Calculated properties

With r2SCAN meta-GGA, we obtain for orthorhombic Sc₃Ag₄Sn₄ [#71] an energy above hull of 76 meV/atom, a cohesive energy of 3.66 eV/atom, a states at Fermi level of 0.26 per eV per atom, an unenhanced Sommerfeld coefficient of 6.8 mJ/(mol K²), a density of 7.24 g/cm³ and a formation energy with spin-orbit coupling of -0.333 eV/atom.
With PBEsol+DMFT, we obtain for a (0001)-oriented surface of trigonal Co₂Ni₃Cu [#164] (12.1 Å thick) an electronic heat capacity coefficient γ of 141.18 mJ/(mol K²).
With PBEsol+DMFT, we obtain for tetragonal Pt₃Ni [#123] an electronic heat capacity coefficient γ of 21.340 mJ/(mol K²).
With r2SCAN+rVV10, we obtain for amorphous Ti79Al21 oxide (remark: a learned potential made the glass) a vibrational entropy at 300 K of 1.94 k_B per atom and a zero-point energy of 78.2 meV/atom.
With r2SCAN meta-GGA, we obtain for hexagonal V₅Ge₃B [#193] an isochoric heat capacity (50 K) of 22.5 J/(mol K), an isochoric heat capacity (100 K) of 90.0 J/(mol K), an isochoric heat capacity (200 K) of 164.7 J/(mol K), an isochoric heat capacity (298 K) of 192.6 J/(mol K), an isochoric heat capacity (600 K) of 215.1 J/(mol K) and an isochoric heat capacity (1000 K) of 221.4 J/(mol K).
Calculations on rhombohedral Au₁₂Zn₆In [#148] with r2SCAN meta-GGA yield an energy above hull of 29 meV/atom, a cohesive energy of 2.92 eV/atom, a states at Fermi level of 0.25 per eV per atom, an unenhanced Sommerfeld coefficient of 11.4 mJ/(mol K²), a density of 15.04 g/cm³ and a formation energy with spin-orbit coupling of -0.172 eV/atom.
Calculations on monoclinic ZrRu₂TaN₄ [#10] with PBEsol+DMFT yield an electronic heat capacity coefficient γ of 8.224 mJ/(mol K²).
Calculations on Sc5SiS5 [C2/m] with r2SCAN meta-GGA yield an energy above hull of 31 meV/atom, a cohesive energy of 5.54 eV/atom, a states at Fermi level of 0.21 per eV per atom, an unenhanced Sommerfeld coefficient of 5.3 mJ/(mol K²) and a density of 3.16 g/cm³.
Calculations on CoWBO6 [C2] with PET-MAD, harmonic, at constant volume, on a structure that the potential relaxed and DFT didn't yield a harmonic heat capacity at 298 K by a learned potential of 148.5 J/(mol K).
With r2SCAN+rVV10, we obtain for TlRhNpS3 [P21/m] an energy above hull of 133 meV/atom, a cohesive energy of 4.79 eV/atom, a states at Fermi level of 0.41 per eV per atom, an unenhanced Sommerfeld coefficient of 5.76 mJ/(mol K²), a density of 7.15 g/cm³ and a formation energy with spin-orbit coupling of -1.033 eV/atom.
Calculations on trigonal Mg₄Rh₂Ag₃ [#164] with PBEsol+DMFT yield an electronic heat capacity coefficient γ of 7.137 mJ/(mol K²).
With r2SCAN meta-GGA, we obtain for triclinic IrPtGe₆S₂ [#2] an energy above hull of 123 meV/atom, a cohesive energy of 4.47 eV/atom, a states at Fermi level of 0.31 per eV per atom, an unenhanced Sommerfeld coefficient of 7.4 mJ/(mol K²), a density of 7.64 g/cm³ and a formation energy with spin-orbit coupling of -0.261 eV/atom.
With r2SCAN meta-GGA, we obtain for hexagonal Mg₁₄CuGa [#187] an energy above hull of 59 meV/atom, a cohesive energy of 1.91 eV/atom, a states at Fermi level of 0.29 per eV per atom, an unenhanced Sommerfeld coefficient of 11.0 mJ/(mol K²) and a density of 2.35 g/cm³.
With r2SCAN meta-GGA, we obtain for Y2Pd4Zn3 [Cmce] an energy above hull of 10 meV/atom, a cohesive energy of 3.99 eV/atom, a states at Fermi level of 0.38 per eV per atom, an unenhanced Sommerfeld coefficient of 8.19 mJ/(mol K²) and a density of 8.41 g/cm³.
With PET-OMAD-S (machine-learned potential), we obtain for trigonal InAlSb₂ [#156] a lowest optical phonon at the zone centre (negative if imaginary) of 39.75 cm⁻¹, a mean linear thermal expansion coefficient at 300 K of 2.091 10⁻⁶/K, a thermal expansion coefficient across the c axis at 300 K of 3.237 10⁻⁶/K, a thermal expansion coefficient along the c axis at 300 K of -0.200 10⁻⁶/K, a mean Grüneisen parameter at 300 K of 0.234 and a heat capacity at constant pressure at 300 K of 94.28 J/(mol K).
Calculations on Mg4BAsSe4 [Cmc21] with PET-MAD, harmonic, at constant volume, on a structure that the potential relaxed and DFT didn't yield a harmonic heat capacity at 298 K by a learned potential of 224 J/(mol K).
Calculations on tetragonal Ga₂AlSb₃ [#119] with r2SCAN+rVV10 yield an isochoric heat capacity (50 K) of 51.6 J/(mol K), an isochoric heat capacity (100 K) of 95.4 J/(mol K), an isochoric heat capacity (200 K) of 130.2 J/(mol K), an isochoric heat capacity (298 K) of 139.8 J/(mol K), an isochoric heat capacity (600 K) of 147.0 J/(mol K) and an isochoric heat capacity (1000 K) of 148.8 J/(mol K).
With PBEsol+DMFT, we obtain for orthorhombic Fe₃Ga [#63] an electronic heat capacity coefficient γ of 90.80 mJ/(mol K²).
Calculations on monoclinic MgTiAu₆ [#12] with r2SCAN meta-GGA yield an energy above hull of 33 meV/atom, a cohesive energy of 3.73 eV/atom, a states at Fermi level of 0.40 per eV per atom, an unenhanced Sommerfeld coefficient of 7.52 mJ/(mol K²), a density of 15.23 g/cm³ and a formation energy with spin-orbit coupling of -0.379 eV/atom.
Calculations on trigonal HfTi₃Bi₂As₂ [#156] with r2SCAN meta-GGA yield an energy above hull of 36 meV/atom, a cohesive energy of 4.53 eV/atom, a states at Fermi level of 0.36 per eV per atom, an unenhanced Sommerfeld coefficient of 6.80 mJ/(mol K²), a density of 8.99 g/cm³ and a formation energy with spin-orbit coupling of -0.681 eV/atom.
Calculations on monoclinic Cu₂CdGeTeSe₃ [#8] with r2SCAN, harmonic yield a vibrational entropy at 298 K by r2SCAN of 318.4 J/(mol K), a highest phonon at Γ without the LO shift by r2SCAN of 254 cm⁻¹, a most imaginary phonon (negative, or 0 if there is none) by r2SCAN of 0 cm⁻¹, a lowest optical phonon at Γ (negative if imaginary) by r2SCAN of 46 cm⁻¹, a mean phonon frequency by r2SCAN of 136 cm⁻¹ and a zero-point energy by r2SCAN of 25.3 meV per atom.
With r2SCAN meta-GGA, we obtain for hexagonal Sc₃Hf₄ [#176] an energy above hull of 15 meV/atom, a cohesive energy of 5.35 eV/atom, a states at Fermi level of 1.06 per eV per atom, an unenhanced Sommerfeld coefficient of 17.50 mJ/(mol K²), a density of 8.70 g/cm³ and a formation energy with spin-orbit coupling of 0.008 eV/atom.
With PBEsol+DMFT, we obtain for trigonal Ta₂NbGe₃C₆ [#156] an electronic heat capacity coefficient γ of 7.24 mJ/(mol K²).
With r2SCAN+rVV10, we obtain for trigonal YHgTc₂O₈ [#164] an energy above hull of 125 meV/atom, a cohesive energy of 5.25 eV/atom, a states at Fermi level of 0.38 per eV per atom, an unenhanced Sommerfeld coefficient of 10.7 mJ/(mol K²), a density of 4.31 g/cm³ and a formation energy with spin-orbit coupling of -1.807 eV/atom.
Calculations on cubic Mg₆Ni₁₆As₇ [#225] with r2SCAN meta-GGA yield an isochoric heat capacity (50 K) of 162 J/(mol K), an isochoric heat capacity (100 K) of 423 J/(mol K), an isochoric heat capacity (200 K) of 621 J/(mol K), an isochoric heat capacity (298 K) of 673 J/(mol K), an isochoric heat capacity (600 K) of 710 J/(mol K) and an isochoric heat capacity (1000 K) of 719 J/(mol K).
Calculations on tetragonal GaCrGeO₆ [#102] with r2SCAN+U yield an isochoric heat capacity (50 K) of 11.7 J/(mol K), an isochoric heat capacity (100 K) of 48.6 J/(mol K), an isochoric heat capacity (200 K) of 118.8 J/(mol K), an isochoric heat capacity (298 K) of 160.2 J/(mol K), an isochoric heat capacity (600 K) of 204.3 J/(mol K) and an isochoric heat capacity (1000 K) of 216.9 J/(mol K).
Calculations on orthorhombic Y₃ZnC₃ [#51] with r2SCAN+rVV10 yield an energy above hull of 28 meV/atom, a cohesive energy of 5.86 eV/atom, a states at Fermi level of 0.27 per eV per atom, an unenhanced Sommerfeld coefficient of 4.48 mJ/(mol K²) and a density of 4.93 g/cm³.
In the lab, ZrAl3 (tetragonal, I4/mmm) shows a Sommerfeld coefficient of 2.7 mJ/(mol K²). With r2SCAN with the coupling to phonons, we obtain for L12 ZrAl3 [Pm-3m] (spin-orbit: if heavy) a Sommerfeld coefficient γ in r2SCAN, with any correction for spin-orbit coupling of 5.30 mJ/(mol K²).
With r2SCAN meta-GGA, we obtain for orthorhombic Ca₂Pd₂ZnGa [#72] an energy above hull of 83 meV/atom, a cohesive energy of 3.41 eV/atom, a states at Fermi level of 0.49 per eV per atom, an unenhanced Sommerfeld coefficient of 6.96 mJ/(mol K²) and a density of 5.61 g/cm³.
Calculations on monoclinic Mg₃WO₆ [#7] with r2SCAN+U, harmonic yield a ratio of the lowest phonon gap's upper edge to its lower (1 if there is no gap) by r2SCAN+U of 1.01, a zero-point energy by r2SCAN+U of 72.2 meV per atom, a vibrational entropy at 298 K by r2SCAN+U of 167 J/(mol K) and a harmonic heat capacity per volume at 298 K by r2SCAN+U of 3.00 MJ/(m³·K).
With r2SCAN meta-GGA, we obtain for Cs2AgPbF6 [Fm-3m] a vibrational entropy (50 K) of 71 J/(mol K), a vibrational entropy (100 K) of 173 J/(mol K), a vibrational entropy (200 K) of 316 J/(mol K), a vibrational entropy (298 K) of 408 J/(mol K), a vibrational entropy (600 K) of 578 J/(mol K) and a vibrational entropy (1000 K) of 705 J/(mol K).
With r2SCAN meta-GGA, we obtain for tetragonal SrAg₂GaSn [#107] an energy above hull of 30 meV/atom, a cohesive energy of 3.08 eV/atom, a states at Fermi level of 0.41 per eV per atom, an unenhanced Sommerfeld coefficient of 4.85 mJ/(mol K²), a density of 6.91 g/cm³ and a formation energy with spin-orbit coupling of -0.359 eV/atom.